Simulation summary

SrScO (Cmcm)
functional: r²SCAN
V/N: 25.1 A^3/atom